r2SCAN gives Ca2TaNbN4 in P2/m, No. 10 a formation energy of -1.41 eV/atom.
TPSS predicts that Mg6CrWN8 in Cm, No. 8 (remark: doubtful: it includes the strain energy of another functional's geometry) has an energy of mixing from Mg3CrN4 and Mg3WN4 in the C2/m structure of 10.24 meV/atom.
r2SCAN gives Zr3Mo2Co2Si2 in P-6m2, No. 187 a density of 7.26 g/cm³, an energy above competing phases of 131 meV/atom, a cohesive energy of 5.70 eV/atom and a states at Fermi level of 0.75 per eV per atom.
r2SCAN predicts that TlSCN in Pbcm, No. 57 has a strongest infrared line of 2054 cm-1, a strongest infrared line's intensity of 960 km/mol, a total infrared intensity of 2162 km/mol and a highest polar longitudinal frequency of 2081 cm-1.
r2SCAN shifted to the HSE06 gap gives BaNb2O3(AsO4)2 in R-3m, No. 166 an onset of direct absorption at 1 per μm of 3.94 eV, a calculated onset above band gap of 0.30 eV, an onset of direct absorption at 10 per μm of 4.68 eV, a direct absorption at 589 nm of 0.00 per μm and an efficiency of an ideal solar cell 0.5 μm thick by direct absorption of 0.1 %.
PBEsol predicts that NiP in Cmcm, No. 63 has a lowest optical phonon at the zone centre (negative if imaginary) of 77.62 cm⁻¹.
r2SCAN gives Pd2CuZn9 in P-1, No. 2 an elastic constant (C44) of 64.0 GPa, an elastic constant (C55) of 38.5 GPa, an elastic constant (C66) of 39.2 GPa, an elastic constant (C14) of -3.1 GPa, an elastic constant (C15) of 14.2 GPa and an elastic constant (C16) of 4.2 GPa.
r2SCAN predicts that WRu3 in P-6m2, No. 187 (remark: metallic, and in good metals electrons carry most of the heat) has an electronic thermal conductivity by Wiedemann Franz at 300 K of 40 W/(m K), a bulk over shear modulus of 2.27, a longitudinal sound speed of 6.03 km/s, a transverse sound speed of 3.18 km/s, a mean sound speed of 3.55 km/s, a Debye temperature of 437 K and a minimum lattice thermal conductivity of 1.2 W/(m K).
r2SCAN predicts that WMoNiRu in Pmmm has a states at the Fermi level of 0.61 per eV per atom.
r2SCAN gives S substituting for F (site 2 of 5) in K2HTiF7 in P21/m (1 in 28) a calculated widest gap near the Fermi level of 1.566 eV and a calculated gap between filled and empty levels of 1.566 eV.
r2SCAN+U gives CrPaSb2O8 in Cmmm an electrons per atom (filled shells, Sb 5s) of 1.2, a band centre from the Fermi level (filled shells, Sb 5s) of -8.25 eV, an electrons per atom (filled shells, Sb 5p) of 1.2, a band centre from the Fermi level (filled shells, Sb 5p) of -7.19 eV, an electrons per atom (filled shells, O 2p) of 4.9 and a band centre from the Fermi level (filled shells, O 2p) of -5.36 eV.
r2SCAN+rVV10 gives SnS2 in I-42d a nearest neighbours (Sn–S) of 2.41 Å.
r2SCAN+SOC gives MoCr2Ni9 in P4/mmm a spin magnetisation of 0.54 T.
r2SCAN predicts that Mo2S3 in P2_1/m, No. 11 has a reflectance (450 nm) of 42 %, a reflectance (550 nm) of 40 %, a reflectance (633 nm) of 40 % and a reflectance (650 nm) of 40 %.
HSE06+D3(BJ) predicts that NbSnS2Se2 in P-6m2 has a formation energy of -0.62 eV/atom.
r2SCAN+rVV10 gives CsKTl2Br4 in P2/m, No. 10 a distance to the next valence band of 0.52 eV.
r2SCAN predicts that ordered Ba0.5Sr0.5F2 in I4_1/amd, No. 141 has a r2SCAN gap without the coupling of 7.39 eV.
r2SCAN gives α-Zn3(BO3)(PO4) an electron mass (at 22° from a) of 0.44 m_e, an electron mass (at 22° from the normal to the ab plane) of 0.44 m_e and an electron mass (along b) of 0.47 m_e.
r2SCAN gives Na3LiP2O7 in C222_1, No. 20 (300 K) a lattice thermal conductivity of 1.0 W/(m K), an isotopically pure lattice thermal conductivity of 1.0 W/(m K), a lattice thermal conductivity in 100 nm grains of 0.98 W/(m K), a lattice thermal diffusivity of 0.41 mm²/s and an isochoric heat capacity of 2.46 MJ/(m³ K).
HSE06 predicts that C at the O position (C_O) in quartz (SiO2) in P3_221, No. 154 has a net spin moment (charge +2) of 0 μB, a net spin moment (charge 0) of 2 μB, a net spin moment (charge -1) of 1 μB and a net spin moment (charge -2) of 0 μB.
r2SCAN and r2SCAN+rVV10 gives WMoSe2S2 in P-3m1, No. 164 a highest polar longitudinal frequency of 429 cm-1.
DD-RSH-CAM gives KInTe2 in I4/mcm, No. 140 a calculated band gap by DD-RSH-CAM of 2.02 eV.
r2SCAN gives Nb8Co2PdSb4 in I-42m, No. 121 an electrons per atom (filled shells, Nb 4d) of 4.4, a band centre from the Fermi level (filled shells, Nb 4d) of -2.28 eV, an electrons per atom (filled shells, Co 3d) of 7.7, a band centre from the Fermi level (filled shells, Co 3d) of -2.46 eV, an electrons per atom (filled shells, Pd 4d) of 9.4 and a band centre from the Fermi level (filled shells, Pd 4d) of -3.59 eV.
SOGGA predicts that Tl2ZrCl4IBr in Cm, No. 8 has a mean electronic relative permittivity of 4.328 and a long-wavelength refractive index (mean over directions) of 2.080.